Compound	Symmetry	Case	Method	Remark	Result
IGZO (InGaZnO4)	P2/m	Li dopant on a Zn site adjacent to an In-site vacancy (Li_Zn–V_In), ordered alloy structure	HSE	Li_Zn–v_In(0) can rearrange into a lower defect; the host may rearrange around Li_Zn–v_In(0); the host may rearrange around Li_Zn–v_In(-1); Li_Zn–v_In can rearrange into a lower defect	(0/-) acceptor level above the valence band 0.99 eV; (0/-) acceptor level below the conduction band 1.99 eV
B4 zinc oxide	-	Mg dopant on a Zn site adjacent to a N dopant on an O site (Mg_Zn–N_O)	HSE	the host may rearrange around Mg_Zn–N_O(+3)	(3+/0) transition level above the valence band 0.49 eV; (3+/0) transition level below the conduction band 2.05 eV
sinoite (disilicon dinitride oxide)	-	P dopant on a N site (P_N)	DD-RSH-CAM	further charges may be stable	(2+/+) double donor level above the valence band 0.88 eV; (2+/+) double donor level below the conduction band 7.25 eV; (+/0) donor level above the valence band 1.86 eV; (+/0) donor level below the conduction band 6.27 eV; (0/2-) transition level above the valence band 6.96 eV; (0/2-) transition level below the conduction band 1.17 eV
silver permanganate (AgMnO4)	P21/c	O-site vacancy (V_O), on the 4e position, fractional coordinates 0.2, 0.65, 0.09	r2SCAN with HSE06 band edges	further charges may be stable	(2+/+) double donor level above the valence band 0.26 eV; (2+/+) double donor level below the conduction band 1.18 eV
CaMgSe2	R-3m	Li on Mg's site	DD-RSH-CAM	further charges may be stable	(0/-) acceptor level above the valence band 0.12 eV; (0/-) acceptor level below the conduction band 3.81 eV
ordered Mg0.5Cd0.5SiAs2	I-4	Li dopant on a Cd site (Li_Cd)	r2SCAN with HSE06 band edges	-	(0/-) acceptor level above the valence band 0.03 eV; (0/-) acceptor level below the conduction band 1.85 eV
Ba3Nb2O2(PO4)4	P-1	K on Ba's site, site 2i at 0.51 0.77 0.41	r2SCAN with HSE06 band edges	further charges may be stable	(0/-) acceptor level above the valence band 1.58 eV; (0/-) acceptor level below the conduction band 3.32 eV
thorium oxyselenide (ThOSe)	P4/nmm	N dopant on a Se site (N_Se)	r2SCAN with HSE06 band edges	-	(+/0) donor level above the valence band 0.28 eV; (+/0) donor level below the conduction band 1.33 eV; (0/-) acceptor level above the valence band 0.42 eV; (0/-) acceptor level below the conduction band 1.19 eV